DFT (r2SCAN) predicts that cubic MgZrRhZn (space group F-43m, cubic) has an unscreened Drude plasma frequency ħω_p of 4.60 eV, a lowest plasmon frequency of 13.84 eV, an opaque-surface solar absorptance α_sol of 44 %, a visible light transmission (VLT) through a 10 nm film of 23 % and an average interband dielectric loss factor ε″ over the 800–2500 nm band of 27.

r2SCAN+rVV10 predicts that Ba5Sb2OSe (space group P4/mmm) has a nearest-neighbour bond length d(Ba–O) of 2.58 Å, a nearest-neighbour bond length d(Ba–Se) of 3.13 Å and a nearest-neighbour bond length d(Ba–Sb) of 3.64 Å.

r2SCAN with HSE06 band edges predicts that a vacant oxygen site (VO) in rhombohedral CoBO3 (space group R-3c, rhombohedral) (in equilibrium with the phases into which the crystal would decompose) has a defect formation energy with E_F halfway between the VBM and CBM of 3.57 eV.

hybrid DFT (HSE06) predicts that the (100) surface of tetragonal Sr4ZrTi3O12 (space group P4/mmm, tetragonal) (top layer ZrTi3O8, then Sr4O4, from the bulk band edges) has an E_vac − E_CBM of 3.8 eV.